DFT results

With r²SCAN, we obtain for Co2Ni6Pt (C2/m) (remark: metallic, and in good metals electrons carry most of the heat) a ratio of bulk modulus to shear modulus of 2.25, a longitudinal elastic wave velocity (v$_l$) of 5.68 km s⁻¹, a shear wave velocity of 3.00 km s⁻¹, a mean acoustic wave velocity of 3.35 km s⁻¹, a characteristic Debye temperature Θ of 447 K and a glass limit of κ$_{lat}$ of 1.3 W/(m K). With r²SCAN, we obtain for AgPd$_3$S$_4$ (P4$_2$/m, no. 84) (remark: metallic, and in good metals electrons carry most of the heat) a ratio of bulk modulus to shear modulus of 3.86, a longitudinal elastic wave velocity (v$_l$) of 4.64 km s⁻¹, a shear wave velocity of 2.04 km s⁻¹, a mean acoustic wave velocity of 2.30 km s⁻¹, a characteristic Debye temperature Θ of 260 K and a glass limit of κ$_{lat}$ of 0.70 W/(m K). With r2SCAN+rVV10, we obtain for Cd4TeSe2S (I-42m) a ratio of bulk modulus to shear modulus of 3.61, a longitudinal elastic wave velocity (v$_l$) of 3.63 km s⁻¹, a shear wave velocity of 1.63 km s⁻¹, a mean acoustic wave velocity of 1.84 km s⁻¹, a characteristic Debye temperature Θ of 178 K and a glass limit of κ$_{lat}$ of 0.41 W/(m K). Calculations on Y2Ir12P7 (P-3) with r²SCAN (remark: metallic, and in good metals electrons carry most of the heat) yield a ratio of bulk modulus to shear modulus of 3.85, a longitudinal elastic wave velocity (v$_l$) of 4.71 km s⁻¹, a shear wave velocity of 2.07 km s⁻¹, a mean acoustic wave velocity of 2.34 km s⁻¹, a characteristic Debye temperature Θ of 284 K and a glass limit of κ$_{lat}$ of 0.82 W/(m K). Calculations on MgMo$_6$Te$_6$ (C2/m, no. 12) with r2SCAN+rVV10 (remark: metallic, and in good metals electrons carry most of the heat) yield a ratio of bulk modulus to shear modulus of 1.88, a longitudinal elastic wave velocity (v$_l$) of 3.05 km s⁻¹, a shear wave velocity of 1.70 km s⁻¹, a mean acoustic wave velocity of 1.90 km s⁻¹, a characteristic Debye temperature Θ of 192 K and a glass limit of κ$_{lat}$ of 0.42 W/(m K). With r²SCAN, we obtain for NiRh$_4$Zn$_2$Ge (P4/mmm, no. 123) (remark: metallic, and in good metals electrons carry most of the heat) a ratio of bulk modulus to shear modulus of 2.35, a longitudinal elastic wave velocity (v$_l$) of 5.61 km s⁻¹, a shear wave velocity of 2.92 km s⁻¹, a mean acoustic wave velocity of 3.27 km s⁻¹, a characteristic Debye temperature Θ of 413 K and a glass limit of κ$_{lat}$ of 1.1 W/(m K). Calculations on SrAu$_2$GeSe$_4$ (I222, no. 23) with r2SCAN+rVV10 yield a ratio of bulk modulus to shear modulus of 3.33, a longitudinal elastic wave velocity (v$_l$) of 2.60 km s⁻¹, a shear wave velocity of 1.20 km s⁻¹, a mean acoustic wave velocity of 1.35 km s⁻¹, a characteristic Debye temperature Θ of 135 K and a glass limit of κ$_{lat}$ of 0.31 W/(m K). Calculations on half-Heusler ZrRuTe with r²SCAN yield a ratio of bulk modulus to shear modulus of 2.26, a longitudinal elastic wave velocity (v$_l$) of 5.30 km s⁻¹, a shear wave velocity of 2.80 km s⁻¹, a mean acoustic wave velocity of 3.13 km s⁻¹, a characteristic Debye temperature Θ of 339 K and a glass limit of κ$_{lat}$ of 0.80 W/(m K). With r2SCAN+rVV10, we obtain for Sr2MgRh (R3m) a ratio of bulk modulus to shear modulus of 2.99, a longitudinal elastic wave velocity (v$_l$) of 2.96 km s⁻¹, a shear wave velocity of 1.43 km s⁻¹, a mean acoustic wave velocity of 1.60 km s⁻¹, a characteristic Debye temperature Θ of 147 K and a glass limit of κ$_{lat}$ of 0.31 W/(m K). Calculations on SrAgCrSe$_3$ (P2$_1$/m, no. 11) with r²SCAN yield a ratio of bulk modulus to shear modulus of 2.29, a longitudinal elastic wave velocity (v$_l$) of 3.79 km s⁻¹, a shear wave velocity of 1.99 km s⁻¹, a mean acoustic wave velocity of 2.23 km s⁻¹, a characteristic Debye temperature Θ of 234 K and a glass limit of κ$_{lat}$ of 0.54 W/(m K). Calculations on Y$_6$ZnTe$_3$S$_2$ (C2/m, no. 12) with r2SCAN+rVV10 (remark: metallic, and in good metals electrons carry most of the heat) yield a ratio of bulk modulus to shear modulus of 1.66, a longitudinal elastic wave velocity (v$_l$) of 4.77 km s⁻¹, a shear wave velocity of 2.76 km s⁻¹, a mean acoustic wave velocity of 3.06 km s⁻¹, a characteristic Debye temperature Θ of 309 K and a glass limit of κ$_{lat}$ of 0.66 W/(m K). Calculations on CaZn$_5$Al$_7$ (Imm2, no. 44) with r²SCAN (remark: metallic, and in good metals electrons carry most of the heat) yield a ratio of bulk modulus to shear modulus of 3.90, a longitudinal elastic wave velocity (v$_l$) of 4.95 km s⁻¹, a shear wave velocity of 2.17 km s⁻¹, a mean acoustic wave velocity of 2.45 km s⁻¹, a characteristic Debye temperature Θ of 286 K and a glass limit of κ$_{lat}$ of 0.79 W/(m K). With r²SCAN, we obtain for Rh$_4$PdIn$_5$ (P4/mmm, no. 123) (remark: metallic, and in good metals electrons carry most of the heat) a ratio of bulk modulus to shear modulus of 3.19, a longitudinal elastic wave velocity (v$_l$) of 4.61 km s⁻¹, a shear wave velocity of 2.17 km s⁻¹, a mean acoustic wave velocity of 2.44 km s⁻¹, a characteristic Debye temperature Θ of 284 K and a glass limit of κ$_{lat}$ of 0.76 W/(m K). With r²SCAN, we obtain for Hf3SnC2 (P63/mmc) (remark: metallic, and in good metals electrons carry most of the heat) a ratio of bulk modulus to shear modulus of 1.43, a longitudinal elastic wave velocity (v$_l$) of 5.25 km s⁻¹, a shear wave velocity of 3.16 km s⁻¹, a mean acoustic wave velocity of 3.50 km s⁻¹, a characteristic Debye temperature Θ of 416 K and a glass limit of κ$_{lat}$ of 1.0 W/(m K). With r²SCAN, we obtain for La3Au4Al4 (Immm) (remark: metallic, and in good metals electrons carry most of the heat) a ratio of bulk modulus to shear modulus of 2.84, a longitudinal elastic wave velocity (v$_l$) of 3.90 km s⁻¹, a shear wave velocity of 1.91 km s⁻¹, a mean acoustic wave velocity of 2.14 km s⁻¹, a characteristic Debye temperature Θ of 224 K and a glass limit of κ$_{lat}$ of 0.53 W/(m K). With r²SCAN, we obtain for LaMg$_{11}$Ni (C2/m, no. 12) (remark: metallic, and in good metals electrons carry most of the heat) a ratio of bulk modulus to shear modulus of 1.65, a longitudinal elastic wave velocity (v$_l$) of 5.51 km s⁻¹, a shear wave velocity of 3.19 km s⁻¹, a mean acoustic wave velocity of 3.54 km s⁻¹, a characteristic Debye temperature Θ of 373 K and a glass limit of κ$_{lat}$ of 0.83 W/(m K).